DFT results

* Y2Pt3ZnAl4 (P-4m2): r²SCAN ρλ along the worst axis 30.3 ×10⁻¹⁶ Ω m²
* monoclinic Sn3Zr2 (C2/m): r²SCAN ρλ along the worst axis 40.7 ×10⁻¹⁶ Ω m²